Simulation summary

1. SiO2 (P212121), Se substituting for Si (site 2 of 2), 1 in 8: DFT (PBEsol) lattice constant b 6.644 Å, mean distance from the doped site to its 4 nearest neighbours 1.829 Å
2. pentatungsten trisilicide (C2/c, no. 15): r2SCAN meta-GGA lattice constant b 9.616 Å, lattice constant c 4.943 Å